Computed values

compound; symmetry; system; theory; result
NdZn2; Imma; -; PBEsol, harmonic; "vibrational entropy at 298 K by PBEsol 124.2 J/(mol K); lowest phonon among the waves that double the cell (negative if imaginary) by PBEsol 44 cm⁻¹; highest phonon at Γ without the LO shift by PBEsol 188 cm⁻¹; mean phonon frequency by PBEsol 117 cm⁻¹; zero-point energy by PBEsol 21.8 meV per atom; ratio of the lowest phonon gap's upper edge to its lower (1 if there is no gap) by PBEsol 1"
Ti6AlGeH2; Fm-3m; double counting: fixed, kelvin: 600; PBEsol+DMFT at 600 K with a fixed double counting; "magnetic ions' share of the states at the poorer edge of the gap by DMFT, taken as 0 if there is no gap or a wide band sets it 0.0 %; electronic heat capacity coefficient by DMFT 43 mJ/(mol K²)"